Calculated properties

When O₄PuTh (R3̄m, #166) is calculated with r2SCAN shifted to the HSE06 gap, the long-wavelength limit of the optical refractive index n_∞ is 2.16, the high-frequency relative permittivity is 4.65, the refractive index n (λ = 589 nm) is 2.22, the long-wavelength Δn is 0.091, the birefringence Δn at 589 nm is 0.120 and the Abbe number is 22.
We ran r2SCAN+D4 on Ag₂Br₃Cl₂Cs₃ (I4/mmm, #139) and found that its hole eff. mass (directional harmonic avg.) is 1.410 m_e.
We ran MACE-MPA-0+D3(BJ) (machine-learned potential) on a nanosheet of Ca₂I₆Pb (P3̄1m, #162) (2 layers) and found that its cleaving energy is 0.2 J m-2.
We ran a dielectric-dependent hybrid+SOC on the interface of PbZr₀.₇₅Hf₀.₂₅O₃ with Sr₀.₅Pb₀.₅TiO₃, strained to NdScO₃ (001) (remark: this method failed a lab check: barrier for electrons) and found that its conduction band offset ΔE_c (positive if lower in PbZr₀.₇₅Hf₀.₂₅O₃) is -0.140 eV.
When RhSb₂Sr₂ (C2/m, #12) is calculated with r2SCAN+rVV10, the Re(ε) at 633 nm is 3.6 and the ε_2 at 633 nm is 8.9.
When Al₄CuIr₅ (P4/mmm, #123) (-1.5% biaxial strain in the (001) plane, other dimensions held) is calculated with HSE, the calculated VBM–CBM gap is 0.0 eV.
We ran r2SCAN+rVV10 on the (10-14) surface of HgCdSeS (R3m) and found that its surface energy is 0.5 J m-2.
We ran r²SCAN on TiSi2-type Ge₂Ti (+2% biaxial strain in the (100) plane, other dimensions held) and found that its mean nearest-neighbour distance is 2.658 Å, its minimum distance from Ti to its nearest neighbors is 2.658 Å and its longest Ti bond length in the first coordination shell is 2.925 Å.
When La₂OSc₂ (P4/mmm, #123) is calculated with r²SCAN, the imaginary part of the dielectric constant due to interband transitions at 3 eV is 9.9 and the imaginary part of the dielectric constant due to interband transitions at 5 eV is 4.4.
We ran HSE on SSn (001) (P4/nmm, #129) (17.2 Å film) and found that its surface IP is 4.5 eV. Measurements on SSn (Pnma) find a surface ionisation energy of 4.71 eV (single crystal, 300 K, XPS).
We ran r²SCAN on the (11-20) surface of Mg2ScTaO6 (R3) (ending in O over 2 O, from the bulk band edges) and found that its surface IP is 7.3 eV.
We ran HSE on C on O's site next to In on Hf's site in monoclinic HfO2 (P21/c) and found that its (3−/0) level relative to the valence band maximum is 3.27 eV and its (3−/0) level's depth below the conduction band minimum is 2.41 eV.
We ran r2SCAN+rVV10 on Rb2MgTe2 (Ibam) (at 300 K) and found that its median group velocity of heat-carrying phonons along the direction of lowest thermal conductivity is 0.90 km s⁻¹ and its median phonon scattering time for heat-carrying modes in the direction of poorest heat conduction is 7.3 ps.
When V_P⁰ (site 1 of 3) in AsGa₆N₂P₃ (P3m1, #156) (36-atom cell) is calculated with PBEsol+D3(BJ), the highest spin moment of any atom is 0.191 Bohr magnetons.
When SSc₇ (Cmcm, #63) is calculated with r²SCAN, the elastic constant C11 is 120 GPa, the elastic constant C12 is 34.5 GPa, the elastic constant C13 is 49.6 GPa, the elastic constant C22 is 101 GPa, the elastic constant C23 is 46.1 GPa and the elastic constant C33 is 104 GPa.
When N on O's site in C15H10CdO6 (P2/c) (site 4g at 0.07 0.16 0.97) is calculated with r2SCAN+rVV10 with HSE06 band edges, the E_ZPL (hole capture, initial charge -1) is 1.74 eV and the classical barrier ΔE_b for non-radiative hole capture in the -1 charge state is 0.05 eV.
When beta-CoSn₃ is calculated with r²SCAN, the Co-3d N(E_F) per eV per Co atom is 0.55, the Sn-5s N(E_F) per eV per Sn atom is 0.047 and the Sn-5p N(E_F) per eV per Sn atom is 0.16.
We ran r2SCAN with HSE06 band edges on Si_As in As₂MgO₈Zn₂ (P2₁/c, #14) (in the growth that favours it most) and found that its formation energy for E_F in the middle of the band gap is 1.26 eV.
We ran r2SCAN+SOC on electrons in HfSnO4 (I41md) and found that its peak τ-scaled power factor σS²/τ at 300 K is 2.5 ×10¹⁰ W/(m K² s), its peak τ-scaled power factor σS²/τ at 600 K is 6.8 ×10¹⁰ W/(m K² s) and its peak τ-scaled power factor σS²/τ at 900 K is 12 ×10¹⁰ W/(m K² s).
We ran r2SCAN+SOC on Co₁₂CrV₃ (P4/mmm, #123) and found that its μ₀M_spin is 0.43 T.
We ran r²SCAN on MnPd₁₂Zr₃ (P4/mmm, #123) and found that its d ln M/d ln V is 0.18 and its bulk modulus B is 176 GPa.
When CrInNa₂O₄ (P2/m, #10) is calculated with r2SCAN+SOC, the orbital magnetic moment of chromium with spins along the b axis is -0.024 Bohr magnetons.
When CoGa₃Ge₂Y₃ (P6̄2m, #189) is calculated with r²SCAN, the elastic constant C11 is 147 GPa, the elastic constant C12 is 50.4 GPa, the elastic constant C13 is 54.0 GPa, the elastic constant C33 is 187 GPa and the elastic constant C44 is 88.7 GPa.
We ran r²SCAN on glassy Si₀.₈₁Ta₀.₁₉O₂.₀₉₅ (remark: a learned potential made the glass) and found that its formation energy per atom is -2.915 eV atom⁻¹.